First-principles data

tetragonal RbLiZnO2 (No. 119) by r²SCAN => mean electronic relative permittivity 3.262, long-wavelength refractive index (mean over directions) 1.806, birefringence (extraordinary less ordinary index) -0.086
cubic perovskite CsMgCl3 (Pm-3m) by r²SCAN => mean electronic relative permittivity 2.858, long-wavelength refractive index (mean over directions) 1.690, birefringence (extraordinary less ordinary index) 0.000